anti-CdCl2-type Cs2O, Sr_Cs, in the growth that favours it most; r2SCAN+rVV10 with HSE06 band edges; energy of formation for net charge +1 with the electron chemical potential at the VBM -0.82 eV; energy of formation for net charge 0 with the electron chemical potential at the VBM 0.91 eV; energy of formation for net charge -1 with the electron chemical potential at the VBM 3.82 eV